Computed values

orthorhombic MnTiHf (Amm2) | r2SCAN meta-GGA | average Bader volume per Hf atom: 18.4 Å^3 | average Bader volume per Ti atom: 14.7 Å^3 | average Bader volume per Mn atom: 19.2 Å^3
Na3Cu(CO3)(PO4) (P21/m) | r2SCAN+U | average Bader volume per Na atom: 8.3 Å^3 | average Bader volume per Cu atom: 9.7 Å^3 | average Bader volume per C atom: 3.4 Å^3 | average Bader volume per P atom: 2.8 Å^3 | average Bader volume per O atom: 15.4 Å^3
monoclinic Ru2NbP12 (C2/c) | r2SCAN meta-GGA | average Bader volume per Nb atom: 13.7 Å^3 | average Bader volume per Ru atom: 14.7 Å^3 | average Bader volume per P atom: 15.9 Å^3
tetragonal AuPd2Mg2Sc5 (P4/mbm) | r2SCAN meta-GGA | average Bader volume per Sc atom: 13.7 Å^3 | average Bader volume per Mg atom: 17.1 Å^3 | average Bader volume per Pd atom: 37.4 Å^3 | average Bader volume per Au atom: 36.5 Å^3
monoclinic MnNaCs2O4 (P2_1/m) | r2SCAN+U | average Bader volume per Cs atom: 33.4 Å^3 | average Bader volume per Na atom: 8.4 Å^3 | average Bader volume per Mn atom: 7.7 Å^3 | average Bader volume per O atom: 17.4 Å^3
orthorhombic GaNiSc (Pnma) | r2SCAN meta-GGA | average Bader volume per Sc atom: 11.1 Å^3 | average Bader volume per Ni atom: 17.8 Å^3 | average Bader volume per Ga atom: 17.7 Å^3
orthorhombic GaRh5Sc2 (Pbam) | r2SCAN meta-GGA | average Bader volume per Sc atom: 9.3 Å^3 | average Bader volume per Rh atom: 17.5 Å^3 | average Bader volume per Ga atom: 12.5 Å^3
rhombohedral K4RbCs3Br8 (R-3m) | r2SCAN+rVV10 | average Bader volume per Cs atom: 39.8 Å^3 | average Bader volume per Rb atom: 30.6 Å^3 | average Bader volume per K atom: 22.6 Å^3 | average Bader volume per Br atom: 48.4 Å^3